Calculated properties

Task: estimate the r2SCAN result for BaPbZr2O6 in Imm2.
Answer: lowest zone-center optical phonon frequency (negative if imaginary) 24.41 cm⁻¹, mean electronic dielectric constant ε$_∞$ 4.976 and direction-averaged n(0) 2.231

Task: estimate the PBEsol result for Ti2RuAl in Fm-3m.
Answer: shear modulus μ 32 GPa and Young modulus 91 GPa

Q: What does r2SCAN give for tetragonal Ni$_4$Pt$_5$Rh in #123?
A: The local magnetic moment on Rh is 0.96 μ_B.

Task: estimate the r2SCAN result for tetragonal Ag$_3$SbSn$_2$ in #123 (lattice parameters set to Cu$_3$Sn$_2$Sb values).
Answer: reflectivity R(λ = 589 nm) 73.94 %, optical constant k at λ = 589 nm 4.836, index of refraction n for 193 nm light 0.872 and optical constant k at λ = 193 nm 2.009

Task: estimate the r2SCAN result for monoclinic S$_3$Tm$_2$ in #10.
Answer: enthalpy of formation -2.3 eV/atom

Task: estimate the r2SCAN result for monoclinic Cl$_8$Li$_2$Mg$_3$ in #12.
Answer: average net Bader charge per Li atom 0.92 e, average net Bader charge per Mg atom 1.74 e and average net Bader charge per Cl atom -0.88 e

Task: estimate the r2SCAN result for tetragonal AlTi$_2$W in #123.
Answer: computed E$_{gap}$ with SO coupling 0.00 eV

Task: estimate the r²SCAN+U+rVV10 result for triclinic Br$_6$GaIn$_2$Ti in #2.
Answer: μ_0M_s 0.037 T